Calculated properties

Measurements on AgGaS2 (I-42d) find a refractive index of 2.32 (chalcopyrite).
Task: estimate the HSE06 hybrid DFT result for chalcopyrite AGS.
Answer: onset of strong absorption (10 per μm) 3.791 eV, reflectance at 589 nm 17.94 %, refractive index at 589 nm 2.469, extinction coefficient at 589 nm 0.001, refractive index at 193 nm 2.547 and extinction coefficient at 193 nm 1.463

In experiments on unstrained Si3N4 (hexagonal), the refractive index is 2.04 (at 589.3 nm).
Task: estimate the DD-RSH-CAM result for gamma-Si3N4 (Fd-3m) (+3% biaxial strain in the (111) plane, other dimensions held).
Answer: onset of strong absorption (10 per μm) 7.237 eV, reflectance at 589 nm 13.35 %, refractive index at 589 nm 2.151, extinction coefficient at 589 nm 0.000, refractive index at 193 nm 2.545 and extinction coefficient at 193 nm 0.035

Task: estimate the DFT (PBEsol) result for NaAg3ZrSe2S2 (Cmm2).
Answer: onset of strong absorption (10 per μm) 2.689 eV, reflectance at 589 nm 23.42 %, refractive index at 589 nm 2.870, extinction coefficient at 589 nm 0.123, refractive index at 193 nm 2.202 and extinction coefficient at 193 nm 1.256

Experimentally, MgSe (Fm-3m) has a refractive index of 2.44 (rock salt, at 589 nm).
Task: estimate the LAK result for B1 magnesium selenide.
Answer: onset of strong absorption (10 per μm) 4.390 eV, reflectance at 589 nm 17.77 %, refractive index at 589 nm 2.457, extinction coefficient at 589 nm 0.000, refractive index at 193 nm 2.501 and extinction coefficient at 193 nm 2.711

Task: estimate the DFT (PBEsol) result for Ba3Mg2Cu2As4 (P-3m1).
Answer: onset of strong absorption (10 per μm) 1.463 eV, reflectance at 589 nm 42.39 %, refractive index at 589 nm 3.579, extinction coefficient at 589 nm 1.970, refractive index at 193 nm 1.179 and extinction coefficient at 193 nm 1.968

Task: estimate the HSE06 hybrid DFT result for Mg2Hg2Se3S (Pm).
Answer: onset of strong absorption (10 per μm) 2.795 eV, reflectance at 589 nm 20.68 %, refractive index at 589 nm 2.636, extinction coefficient at 589 nm 0.270, refractive index at 193 nm 2.523 and extinction coefficient at 193 nm 1.256